Calculated properties

1. intermetallic Nb2TiMo (Fm-3m): GGA-PBEsol D(E) averaged from about 0.2 eV below to about 0.2 eV above EF 1.451 states/eV per atom, mean Fermi velocity ⟨vF⟩ 4.487 10⁵ m/s, modulus of rigidity (Hill average) 38.44 GPa, E_VRH 107.9 GPa, C11 266.2 GPa, C12 145.1 GPa
2. Li3Ra2TaN4 (C2/c): r²SCAN energy above hull (E_hull) 11 meV per atom, E_coh 4.41 eV/atom, ρ 7.26 g cm⁻³, formation energy E_f calculated with spin–orbit coupling (SOC) -0.937 eV/atom